{"formula": "Ga3AlIn2N6", "sg": "P31m", "xc": "GGA-PBEsol", "volume of the unit cell [Å³]": 149.7, "number of formula units Z": 1}
{"formula": "ordered AlAs0.25P0.75", "sg": "Pm", "xc": "GFN1-xTB (tight binding)", "volume of the unit cell (8 atoms) [Å³]": 182.5, "volume per atom [Å³]": 22.81}
{"formula": "SnSi5", "sg": "Cmc21", "xc": "GFN1-xTB (tight binding)", "volume of the unit cell (24 atoms) [Å³]": 596.2}
{"formula": "SrSn2Sb2", "sg": "R-3m", "xc": "r²SCAN+rVV10", "volume of the unit cell (hexagonal axes, 15 atoms) [Å³]": 482.0, "volume per atom [Å³]": 32.13}
{"formula": "Ba2Ir", "sg": "P63mc", "xc": "GGA-PBEsol", "volume of the unit cell [Å³]": 241.4, "number of atoms in the cell": 6, "volume per atom [Å³]": 40.23}
{"formula": "PtGeSe", "sg": "P213", "xc": "r²SCAN+rVV10", "volume of the unit cell (Z = 4) [Å³]": 220.2}
{"formula": "Ag3Zn3Sn2S6", "sg": "I-43m", "xc": "r²SCAN+rVV10", "volume of the unit cell (56 atoms) [Å³]": 1156}
{"formula": "Tb5Ni2Pb", "sg": "I4/mcm", "xc": "r2SCAN meta-GGA", "volume of the unit cell (Z = 4) [Å³]": 794.2}
{"formula": "ZnSnSeO6", "sg": "P312", "xc": "r2SCAN meta-GGA", "volume of the unit cell [Å³]": 98.72, "number of atoms in the cell": 9}
{"formula": "Ca4Bi4UO13", "sg": "P4/m", "xc": "r²SCAN+rVV10", "volume of the unit cell [Å³]": 433.2, "number of atoms in the cell": 22, "volume per atom [Å³]": 19.69}
{"formula": "PtGeSi", "sg": "Imm2", "xc": "optB88-vdW", "volume of the unit cell (6 atoms) [Å³]": 105.2}
{"formula": "AgCuZrSe3", "sg": "P21/m", "xc": "r2SCAN meta-GGA", "volume of the unit cell [Å³]": 262.6, "number of formula units Z": 2}
{"formula": "B2NAs", "sg": "Cm", "xc": "GGA-PBEsol", "volume of the unit cell [Å³]": 242.7, "number of atoms in the cell": 24}
{"formula": "K2LiSb", "sg": "Cmcm", "xc": "r²SCAN+rVV10", "volume of the unit cell (Z = 4) [Å³]": 559.0}
{"formula": "Ti3Sn", "sg": "Cmcm", "xc": "DFT-LDA", "volume of the unit cell (16 atoms) [Å³]": 271.0}
{"formula": "AgIr2S4", "sg": "Fd-3m", "xc": "GGA-PBEsol", "volume of the unit cell (56 atoms) [Å³]": 1013}
{"formula": "TlGaCl5F", "sg": "P1", "xc": "BLYP", "volume of the unit cell [Å³]": 204.0, "number of atoms in the cell": 8}
{"formula": "Ga3Te4", "sg": "Fd-3m", "xc": "r2SCAN meta-GGA", "volume of the unit cell (56 atoms) [Å³]": 1614, "volume per atom [Å³]": 28.81}
{"formula": "Hf2TiSnSe8", "sg": "C2/m", "xc": "r²SCAN+D3(BJ)", "volume of the unit cell [Å³]": 594.3, "number of atoms in the cell": 24}
{"formula": "Ti3SbTe3", "sg": "P63/m", "xc": "r²SCAN+rVV10", "volume of the unit cell (14 atoms) [Å³]": 372.7}
{"formula": "HfZn", "sg": "Pm-3m", "xc": "optB88-vdW", "volume of the unit cell [Å³]": 36.04, "number of atoms in the cell": 2}
{"formula": "CaY2Au2AgIn3", "sg": "Cm", "xc": "PET-MAD-S 1.6 (machine-learned potential)", "volume of the unit cell (Z = 4) [Å³]": 831.5}
{"formula": "Ti2WAl3", "sg": "Cmmm", "xc": "HSEsol+SOC", "volume of the unit cell [Å³]": 183.4, "number of atoms in the cell": 12, "volume per atom [Å³]": 15.29}
{"formula": "V3Ag2", "sg": "I4/mmm", "xc": "HSE06 hybrid DFT", "volume of the unit cell [Å³]": 149.9, "number of formula units Z": 2}